Calculated properties

- MgAl2Te4 (magnesium aluminum telluride) in No. 121: r2SCAN+rVV10 n(Al 3p) per atom summed over filled states 1.8, n(Te 5s) per atom summed over filled states 1.7, barycentre of the filled part of the Te 5s band referenced to the valence band edge E_v -10.76 eV, n(Te 5p) per atom summed over filled states 4.6, barycentre of the filled part of the Te 5p band referenced to the valence band edge E_v -2.12 eV
- RhCrGeO6 in No. 102: r2SCAN+U square root of the per-axis mean-square displacement (MSD) of Cr at 0 K 0.034 Å, square root of the per-axis mean-square displacement (MSD) of Rh at 0 K 0.027 Å, square root of the per-axis mean-square displacement (MSD) of Ge at 0 K 0.033 Å, square root of the per-axis mean-square displacement (MSD) of O at 0 K 0.050 Å